Simulation summary

Within r²SCAN, IrSn4 in Ccce is found to have a unit cell volume (Z = 4) of 463.6 Å³. Within SevenNet-l3i5 (machine-learned potential), In₅N₂PSbAs in Cm is found to have a cell volume (Z = 2) of 470.3 Å³ and a volume per atom of 23.51 Å³.